DFT results

tetragonal Cs5HBr4 in I4/m, No. 87 by PET-MAD-S 1.6 (machine-learned potential) -> modulus of rigidity (Hill average) 5.44 GPa, modulus of elasticity (Hill average) 13.99 GPa, single-crystal elastic constant C11 24.12 GPa, single-crystal elastic constant C12 6.01 GPa, single-crystal elastic constant C13 2.48 GPa, single-crystal elastic constant C33 28.34 GPa
tetragonal AlNi2La2Si in P4mm, No. 99 by PET-OMat-S (machine-learned potential) -> modulus of rigidity (Hill average) 21.13 GPa, modulus of elasticity (Hill average) 56.29 GPa, single-crystal elastic constant C11 113.1 GPa, single-crystal elastic constant C12 24.47 GPa, single-crystal elastic constant C13 41.23 GPa, single-crystal elastic constant C33 69.51 GPa